DFT results

Calculations on BaSrLa2Ir (P4/mmm) with r2SCAN meta-GGA yield a states at the Fermi level per eV per atom of its element (Ba 5d) of 1.03, a states at the Fermi level per eV per atom of its element (Sr 4d) of 0.45, a states at the Fermi level per eV per atom of its element (La 5d) of 0.82, a states at the Fermi level per eV per atom of its element (La 4f) of 0.075 and a states at the Fermi level per eV per atom of its element (Ir 5d) of 0.18.
With PET-MAD-S 1.6+D3(BJ) (machine-learned potential), we obtain for Fr2CuAgTiTe4 (C222) a lowest optical phonon at the zone centre (negative if imaginary) of 32.89 cm⁻¹.
Calculations on Sc4ZnC2S (P-6m2) with r2SCAN meta-GGA yield an electrons per atom (filled shells, Sc 3d) of 1.8, a band centre from the Fermi level (filled shells, Sc 3d) of -2.61 eV, an electrons per atom (filled shells, Zn 3d) of 10, a band centre from the Fermi level (filled shells, Zn 3d) of -7.18 eV, an electrons per atom (filled shells, C 2p) of 3.5 and a band centre from the Fermi level (filled shells, C 2p) of -2.12 eV.
Calculations on Ca(HSeO3)2·H2O (P-1) (at a temperature of 300 K) with r2SCAN meta-GGA yield a lattice thermal conductivity of 1.8 W/(m K), an isotopically pure lattice thermal conductivity of 1.8 W/(m K), a lattice thermal conductivity in 100 nm grains of 1.6 W/(m K), a lattice thermal diffusivity of 0.83 mm²/s and an isochoric heat capacity of 2.16 MJ/(m³ K).
With HSE06 hybrid DFT, we obtain for a (11-20) slab of Mg3MoO6 (R3) (terminated by 2 O over O, from the bulk band edges) a surface electron affinity of 4.50 eV.
Calculations on a (0 0 1) slab of Pd2B (Pnnm) (4.7 Å thick film) with HSE06 hybrid DFT yield a density of states within about 0.2 eV of the Fermi level of 0.345 states/eV per atom.
With r2SCAN meta-GGA, we obtain for Y3Co2Sn4 (C2/m) an elastic constant (C46) of 7.4 GPa.
With r²SCAN+D3(BJ), we obtain for an atomically thin sheet of In2Ga4Te3Se3 (Cm) (1 monolayer) (remark: doubtful) a surface ionization energy of 5.61 eV.
Calculations on Fe substituting for Rh in C15 LaRh2 (Fd-3m) (1 in 16) with r²SCAN+rVV10 (remark: doubtful) yield a density of states within about 0.4 eV of the Fermi level of 0.580 states/eV per atom.
With r2SCAN meta-GGA, we obtain for Mg8Pd2Zn (C2/m) a plasma frequency of 5.84 eV, a rms Fermi velocity of 9.11 ×10⁵ m/s, a resistivity times mean free path of 13.6 ×10⁻¹⁶ Ω m², a lowest plasma frequency of 4.87 eV, a highest plasma frequency of 6.33 eV and a resistivity times mean free path along best axis of 12.0 ×10⁻¹⁶ Ω m².
Calculations on Ta vacancy in NaBa3TaO6 (R-3c) with DD-RSH-CAM (remark: further charges may be stable) yield a transition level above valence band (+2/+1) of 2.14 eV, a transition level below conduction band (+2/+1) of 4.20 eV, a transition level above valence band (+1/0) of 2.23 eV, a transition level below conduction band (+1/0) of 4.10 eV, a transition level above valence band (0/-1) of 2.82 eV and a transition level below conduction band (0/-1) of 3.52 eV.
With r²SCAN+rVV10, we obtain for C7H2NBr2Cl (P21/m) a field gradient Vzz (H) of 2.88 ×10²¹ V/m², a field gradient's asymmetry (H) of 0.09, a quadrupole coupling size (H) of 0.199 MHz, a highest NQR line (H) of 0.154 MHz, a field gradient Vzz (N) of -7.86 ×10²¹ V/m² and a field gradient's asymmetry (N) of 0.10.
With r²SCAN+rVV10 with HSE06 band edges, we obtain for F-43m InP(110) on Pm-3m BaSnO3(110) a valence offset (film less substrate) of 2.90 eV and a conduction offset (film less substrate) of 1.69 eV.
Calculations on Mg5Au2Ga5 (C2/m) with r2SCAN meta-GGA yield a calculated band gap of 0.00 eV.
Calculations on a (10-10) slab of Ti2CSe (P63/mmc) with r2SCAN meta-GGA yield an adsorption energy of whole H2 in r2SCAN of -0.25 eV.
Calculations on CdFe2AsO4 (C2/c) with r²SCAN+U yield a mean Bader basin volume (Cd) of 13.7 Å³, a mean Bader basin volume (Fe) of 10.0 Å³, a mean Bader basin volume (As) of 15.2 Å³ and a mean Bader basin volume (O) of 11.8 Å³.